HfMnRhFe (P4/nmm)
functional: r2SCAN
remark: doubtful: it includes the strain energy of another functional's geometry
total-energy difference E − E(ordered F-43m): 65.42 meV atom⁻¹